According to DFT-r2SCAN, V2GeO (R3m) has a lowest ω$_{opt}$(Γ) (< 0 if imaginary) of 79.71 1/cm.

At the DFT-r2SCAN level, HfPd$_{5}$Zn (P4/mmm, No. 123) shows a reflectance at 450 nm of 63 %, a reflectance at 550 nm of 52 %, a reflectance at 633 nm of 45 % and a reflectance at 650 nm of 45 %.

When Mg3Sb2 (P-3m1) is measured, the density is 4.088 g/cm³ (α) and the formation enthalpy is -68.1 kcal/mol. At the r²SCAN+rVV10 level, anti-La2O3-type Mg$_{3}$Sb$_{2}$ shows a hull distance of 7 meV per atom, a cohesive energy of 2.69 eV per atom, a ρ$_{calc}$ of 4.05 g cm⁻³ and a formation enthalpy with spin-orbit coupling of -0.485 eV per atom.

According to r²SCAN+D3(BJ)-ATM, InPOTeSe$_{2}$ (P1, No. 1) has a lowest ω$_{opt}$(Γ) (< 0 if imaginary) of 51.95 1/cm, a mean clamped-ion dielectric constant of 6.549 and a direction-averaged n(0) of 2.559.